Computed values

Calculations on a (1 1 0) slab of orthorhombic GaY₃O₆ (Cmc2₁) (O-terminated, with Y beneath) with r2SCAN yield a depth of empty surface states below the conduction band minimum of 0.37 eV and an azimuthally averaged tensile surface stress of 0.2 N/m. Calculations on TiCuIn (P63/mmc) with SevenNet-l3i5 (machine-learned potential) (remark: without LO-TO splitting) yield a top zone-centre optical mode of 228 cm⁻¹.